Computed values

Within r2SCAN with HSE06 band edges, a P-on-Ga antisite defect in CuAu-ordered In$_{0.5}$Ga$_{0.5}$P (No. 115) (under the most favorable growth conditions for the defect) is found to have a formation energy in the +2 charge state with the Fermi level at the valence band maximum of 0.10 eV, a formation energy in the +1 charge state with the Fermi level at the valence band maximum of 0.92 eV, a formation energy in the 0 charge state with the Fermi level at the valence band maximum of 1.94 eV, a formation energy in the -1 charge state with the Fermi level at the valence band maximum of 3.62 eV and a formation energy in the -2 charge state with the Fermi level at the valence band maximum of 5.71 eV. Within HSE06 hybrid DFT, Ca2OTe (I-42d) (on the lattice of Cd2OTe) is found to have a computed minimum direct band gap of 3.254 eV. YCuGa$_2$Al intermetallic (No. 119) was studied in r2SCAN meta-GGA, where its CIELAB lightness equals 78, its CIE 1976 a* coordinate equals 2, its color parameter b* equals 0.00 and its CIELAB chroma C* equals 2. Within r2SCAN meta-GGA, SrY$_4$Zn$_5$ intermetallic (No. 123) is found to have an EFG tensor eigenvalue V$_{zz}$ for Sr of -5.95 ×10²¹ V/m², an asymmetry parameter of the electric field gradient at Sr of 0.00, a magnitude of e²qQ/h at the Sr site of 43.9 MHz and a Sr NQR frequency ν$_{NQR}$ (highest line) of 7.32 MHz. Within r2SCAN meta-GGA, potassium tetrabromomercurate (No. 12) is found to have an average electronic part of the relative permittivity of 3.311 and a directionally averaged long-wavelength refractive index of 1.819. the barium scandium aluminum oxide Ba$_2$ScAlO$_5$ (No. 8) was studied in r2SCAN meta-GGA, where its 5p-projected electron count per Ba site in the occupied bands equals 5.9, its occupied Ba 5p band center relative to the valence band maximum equals -11.13 eV, its 3d-projected electron count per Sc site in the occupied bands equals 1.3, its occupied Sc 3d band center relative to the valence band maximum equals -2.42 eV, its 3p-projected electron count per Al site in the occupied bands equals 0.7 and its occupied Al 3p band center relative to the valence band maximum equals -3.11 eV. Within r2SCAN+rVV10, Y$_8$CN$_3$ (No. 166) is found to have a computed bandgap of 0.0 eV. Within r2SCAN meta-GGA, ScHf$_2$NiIr$_2$Al$_3$ (No. 38) is found to have an EFG tensor eigenvalue V$_{zz}$ for Ni of 3.78 ×10²¹ V/m², an asymmetry parameter of the electric field gradient at Ni of 0.12, a magnitude of e²qQ/h at the Ni site of 14.8 MHz and a Ni NQR frequency ν$_{NQR}$ (highest line) of 7.43 MHz. Zr$_5$Co$_4$Ru intermetallic (No. 123) was studied in r2SCAN meta-GGA, where its resistivity–mean free path product along the worst axis equals 19.6 ×10⁻¹⁶ Ω m² and its degree of spin polarization of the current equals 38 %. LiCmO$_2$ (No. 14) was studied in r2SCAN shifted to the HSE06 gap, where its RI at 589 nm (23° from the c axis) equals 2.09, its refractive index at 589 nm for light polarized at 11° to a equals 2.10 and its index of refraction for b-polarized light (589 nm) equals 2.11. Within HSE06 hybrid DFT, the strontium palladium tin phosphide SrPd$_4$SnP$_2$ (No. 123) is found to have a computed band gap with SOC of 0.00 eV. La2RhCuGe2 (P-6m2) was studied in r2SCAN meta-GGA, where its shear modulus μ equals 26.7 GPa, its modulus of elasticity in tension equals 73.0 GPa, its transverse contraction ratio equals 0.37, its mass density equals 7.29 g/cm³, its bulk modulus equals 88.8 GPa and its universal anisotropic index equals 0.34. the yttrium nickel antimonide Y$_2$NiSb$_4$ (No. 115) was studied in r2SCAN+rVV10, where its resistivity–mean free path product along the worst axis equals 87.0 ×10⁻¹⁶ Ω m². Within r2SCAN meta-GGA, Ga3O3N (P1) is found to have an electron density-of-states effective mass of 0.27 mₑ, an effective density of states in the conduction band at 300 K of 3.5e+18 cm⁻³, a CB1–CB2 separation of 2.66 eV, a hole effective mass of 19 mₑ, a valence-band density-of-states effective mass of 14 mₑ and an effective density of states for holes at T = 300 K of 1.3e+21 cm⁻³. La$_2$Rh$_3$PtGa$_4$ intermetallic (No. 115) was studied in r2SCAN meta-GGA, where its mean Bader basin volume V$_{Bader}$ of La equals 21.1 Å³, its mean Bader basin volume V$_{Bader}$ of Rh equals 21.6 Å³, its mean Bader basin volume V$_{Bader}$ of Pt equals 22.7 Å³ and its mean Bader basin volume V$_{Bader}$ of Ga equals 14.9 Å³. Within r2SCAN+rVV10, CaBi$_2$O(BO$_3$)$_2$ (No. 62) (remark: without LO-TO splitting) is found to have a highest phonon wavenumber at q = 0 (without LO–TO splitting) of 1418 cm⁻¹. the barium vanadium iodide BaVI$_4$ (No. 10) (spiral magnetic structure, 120° turn angle) was studied in rev-vdW-DF2, where its largest on-site spin moment equals 2.619 μB and its energy relative to the ferromagnetically initialized solution equals -1.247 meV per V atom. Within r2SCAN meta-GGA, mercury pyroantimonate (No. 227) (600 K) is found to have a phonon frequency at 50% of cumulative κ$_{lat}$ (grain size 100 nm) of 77 cm⁻¹ and a phonon frequency at 90% of cumulative κ$_{lat}$ (grain size 100 nm) of 355 cm⁻¹. wurtzite-stannite Ag$_2$HgSnS$_4$ was studied in r2SCAN+rVV10, where its formation energy per atom equals -0.3 eV atom⁻¹. Within r2SCAN meta-GGA, Ba4La2Ti3Nb2O18 (R-3m) is found to have an energy separation ΔE to the next valence band of 0.00 eV. Within r2SCAN meta-GGA, Y$_8$NiAg$_2$ intermetallic (No. 12) is found to have a distance between the nearest yttrium and silver atoms of 2.87 Å and a distance between the nearest yttrium and nickel atoms of 2.88 Å. Ba$_3$OS$_2$ (No. 164) (uniaxially strained by +2.4% along [1$\bar{1}$00], zero transverse strain) was studied in DFT (PBEsol), where its softest optical mode frequency at q = 0 (negative if unstable) equals -28.55 cm⁻¹. Within r2SCAN meta-GGA, Sc6RuGa2 (P-62m) is found to have a resistivity–mean free path product along the worst axis of 61.3 ×10⁻¹⁶ Ω m² and a degree of spin polarization of the current of -16 %. Within r2SCAN meta-GGA, Y4Ni3Ir (Pmm2) is found to have a shear modulus μ of 28 GPa and a modulus of elasticity in tension of 76 GPa.